Simulation summary

compound  space group  functional  result
intermetallic Mg2ZnAl  Amm2  PET-OMat-S (machine-learned potential)  cell volume (8 atoms) 151.4 Å³
TiMn4Sn  F-43m  DFT-r2SCAN  unit cell volume 350.4 Å³; number of formula units Z 4; volume per atom 14.60 Å³
TiNbMoN3  R3c  DFT-r2SCAN  volume of the unit cell (hexagonal axes, Z = 6) 365.8 Å³
ThCaAsI3  P2_1/m  r2SCAN+rVV10  cell volume V 435.5 Å³; number of atoms in the cell 12; volume per atom 36.29 Å³
InCa2SbO6  R3  DFT-r2SCAN  volume of the conventional unit cell (hexagonal axes) 383.1 Å³; number of formula units Z 3
Nb4C2SiGe  P-6m2  DFT-r2SCAN  unit cell volume 113.2 Å³; number of formula units Z 1
beryllium scandium aluminum oxide (BeScAlO4)  Pnma  DFT-PBEsol  unit cell volume 262.1 Å³; number of atoms in the cell 28
AlBN2  P-6m2  PET-MAD-S 1.6+D3(BJ) (machine-learned potential)  unit cell volume 51.07 Å³; number of atoms in the cell 4
Sr3S2Te  P-3m1  PET-OMAD-S+D3(BJ) (machine-learned potential)  cell volume V 169.5 Å³; number of atoms in the cell 6
cesium hexafluorocobaltate(IV)  Fm-3m  r2SCAN+U  unit cell volume (36 atoms) 706.3 Å³; volume per atom 19.62 Å³
ordered Hf0.5Zr0.5O2  I-4m2  PET-OMat-S (machine-learned potential)  unit cell volume 172.4 Å³; number of atoms in the cell 12; volume per atom 14.36 Å³
β-Ga2O3  C2/m  MACE-MPA-0 (machine-learned potential)  unit cell volume (Z = 4) 218.6 Å³; volume per atom 10.93 Å³
barium strontium oxide (BaSr5O6)  P-62m  DFT-r2SCAN  unit cell volume 210.2 Å³; number of atoms in the cell 12
Cd2HgSSe2  Imm2  BEEF-vdW  unit cell volume (12 atoms) 355.7 Å³
hafnium titanium zinc nitride (HfTiZnN)  Cmcm  DFT-r2SCAN  volume of the conventional unit cell 218.4 Å³; number of atoms in the cell 16
rock-salt tin selenide  -  DFT (LDA)  volume of the unit cell (8 atoms) 205.0 Å³
Sr2CuN2  I4/mmm  PET-MAD-S 1.6 (machine-learned potential)  unit cell volume (Z = 2) 182.5 Å³
intermetallic Ag12In3Sn  P4/mmm  vdW-DF  unit cell volume 332.7 Å³; number of formula units Z 1
indium aluminum antimonide (In2AlSb3)  Pmmn  PET-MAD-S 1.6 (machine-learned potential)  unit cell volume 320.5 Å³; number of formula units Z 2
intermetallic MgLaAg2  Fm-3m  vdW-DF-cx  unit-cell volume (Z = 4) 368.3 Å³
rubidium samarium protactinium telluride (Rb2Sm2PaTe6)  C2/m  r2SCAN+rVV10  cell volume 897.4 Å³; number of atoms in the cell 22; volume per atom 40.79 Å³
ReMoO6  Cmmm  DFT-r2SCAN  cell volume 703.3 Å³; number of atoms in the cell 48
In3GaS3Se3  R3  DFT (LDA)  unit cell volume (hexagonal axes) 667.1 Å³; number of formula units Z 3
ordered Hf0.2Ti0.8N  I4/m  LAK  unit cell volume 204.9 Å³; number of atoms in the cell 20; volume per atom 10.25 Å³